DFT results

At the PBEsol+DMFT level, CsVSb [#129] shows an electronic heat capacity coefficient γ of 20.013 mJ/(mol K²). According to PBEsol+DMFT, the (010) surface of Ni3Cu7 [C2/m] (3.5 Å film) has an electronic heat capacity coefficient γ of 32.39 mJ/(mol K²).